Calculated properties

Compound	Space group	Functional	Remark	Result
InAl4PSb4	R3m	LDA	-	cell volume (hexagonal axes) 828.3 Å³; number of formula units Z 3
Rb3K3Ag2O2	P-4m2	PBE+D4	-	cell volume (10 atoms) 332.9 Å³
β-tin	#141	SevenNet-l3i5 (machine-learned potential)	-	cell volume (4 atoms) 113.5 Å³
monoclinic zirconium oxynitrate (ZrO(NO₃)₂)	#7	r²SCAN+rVV10	-	cell volume (20 atoms) 281.6 Å³
monoclinic Mo₇Ta	#12	LDA	-	cell volume (16 atoms) 245.9 Å³; volume per atom 15.37 Å³
PtSbSe	P3m1	PET-OMAD-S (machine-learned potential)	-	cell volume (3 atoms) 64.73 Å³
orthorhombic PdSr₂Ba₃	#71	GGA-PBEsol	-	cell volume (12 atoms) 589.3 Å³
tetragonal LaSi₂Sb	#123	PET-OMat-S (machine-learned potential)	-	cell volume (Z = 1) 90.63 Å³; volume per atom 22.66 Å³
tetragonal CdTeMoO₆	#113	rev-vdW-DF2	-	cell volume (18 atoms) 254.5 Å³
monoclinic Er₃PrS₆	#11	r²SCAN	-	cell volume (20 atoms) 466.0 Å³
cubic GaVRu₂	#225	r²SCAN	-	cell volume (16 atoms) 213.1 Å³; volume per atom 13.32 Å³
wurtzite beryllium telluride	-	GGA-PBEsol	-	cell volume (Z = 2) 88.13 Å³; volume per atom 22.03 Å³
Ca4TeSI2	P2/m	optB88-vdW	-	cell volume (Z = 1) 245.8 Å³
orthorhombic Li₅NBr₂	#71	r²SCAN+D4	-	cell volume (16 atoms) 271.4 Å³; volume per atom 16.96 Å³
RbCuCl3	I4/mmm	MACE-MPA-0 (machine-learned potential)	-	cell volume 520.1 Å³; number of atoms in the cell 20
tetragonal Pb₃SbF₉	#129	r²SCAN+rVV10	-	cell volume 415.2 Å³; number of formula units Z 2; volume per atom 15.97 Å³
rosiaite (lead metaantimonate)	-	GGA-PBE	-	cell volume 137.6 Å³; number of atoms in the cell 9
orthorhombic BeCd₂O₃	#26	r²SCAN	-	cell volume (Z = 8) 534.2 Å³
rhombohedral indium monosulfide (InS)	#160	PET-OMat-S+D3(BJ) (machine-learned potential)	-	cell volume (hexagonal axes, Z = 6) 313.9 Å³
rhombohedral Zn₃MgS₂Se₂	#160	WC	-	cell volume (hexagonal axes) 533.4 Å³; number of atoms in the cell 24; volume per atom 22.22 Å³
orthorhombic zirconium germanate (ZrGeO₄)	#65	PBE+U	-	cell volume 137.5 Å³; number of atoms in the cell 12
rhombohedral ZrHSCl	#160	r²SCAN+rVV10	-	cell volume (hexagonal axes, 12 atoms) 203.9 Å³
BiFeO3	R3c	PET-OMat-S (machine-learned potential)	not the ground state	cell volume (hexagonal axes) 387.9 Å³; number of formula units Z 6; volume per atom 12.93 Å³
tetragonal ZnPt₂Fe	#123	r²SCAN	-	cell volume 56.16 Å³; number of formula units Z 1